HSE03 predicts that W<sub>3</sub>Ru<sub>2</sub>Ni intermetallic (P4/mmm, No. 123) has a volume of the unit cell of 84.62 Å³, a number of atoms in the cell of 6 and a volume per atom of 14.10 Å³.
PBEsol predicts that La4Hf2ZrO12 (R-3) has a volume of the unit cell (hexagonal axes) of 767.2 Å³, a number of atoms in the cell of 57 and a volume per atom of 13.46 Å³.
r2SCAN predicts that copper manganese telluride (Cu<sub>3</sub>MnTe<sub>4</sub>) (P-43m, No. 215) has a volume of the unit cell (Z = 1) of 198.9 Å³ and a volume per atom of 24.86 Å³.
HISS gives manganese rhenium gallium silicide (Mn<sub>3</sub>ReGa<sub>4</sub>Si<sub>4</sub>) (I4mm, No. 107) a volume of the unit cell of 294.7 Å³ and a number of atoms in the cell of 24.
PBEsol predicts that Al4 Ga3 P6 Sb1 (R3m, No. 160) has a volume of the unit cell (hexagonal axes, Z = 3) of 897.8 Å³ and a volume per atom of 21.38 Å³.
PBE+D3 predicts that wurtzite BeO has a volume of the unit cell of 27.71 Å³ and a number of atoms in the cell of 4.
r2SCAN predicts that Cu<sub>3</sub>In<sub>7</sub> intermetallic (Im-3m, No. 229) has a volume of the unit cell (40 atoms) of 836.0 Å³.
PET-OMAD-S (machine-learned potential) predicts that Au<sub>4</sub>In<sub>7</sub>Cu intermetallic (P-43m, No. 215) has a volume of the unit cell (12 atoms) of 267.8 Å³.
HSE06 predicts that scandium zirconium titanium germanide (ScZr<sub>4</sub>TiGe<sub>4</sub>) (P4/m, No. 83) has a volume of the unit cell (Z = 1) of 188.6 Å³.
r2SCAN+rVV10 predicts that Mg1 Se5 Si2 (I-4m2, No. 119) has a volume of the unit cell of 387.7 Å³ and a number of atoms in the cell of 16.
r2SCAN gives In (Pm-3n) a volume of the unit cell of 216.4 Å³ and a number of atoms in the cell of 8.
MEAM (force field) predicts that MnFe<sub>2</sub>Co<sub>2</sub> intermetallic (P-1, No. 2) has a volume of the unit cell of 115.8 Å³ and a number of formula units Z of 2.
r2SCAN gives magnesium cadmium telluride (MgCd<sub>5</sub>Te<sub>6</sub>) (C222, No. 21) a volume of the unit cell (24 atoms) of 839.9 Å³.
r2SCAN gives potassium silver platinum fluoride (KAg<sub>2</sub>PtF<sub>8</sub>) (P-1, No. 2) a volume of the unit cell (Z = 1) of 178.1 Å³.
r2SCAN+U gives copper manganese oxide (CuMnO<sub>3</sub>) (P-1, No. 2) a volume of the unit cell of 96.90 Å³ and a number of formula units Z of 2.
r2SCAN predicts that scandium hafnium phosphide (Sc<sub>8</sub>HfP) (P6<sub>3</sub>/mmc, No. 194) has a volume of the unit cell (Z = 2) of 479.0 Å³.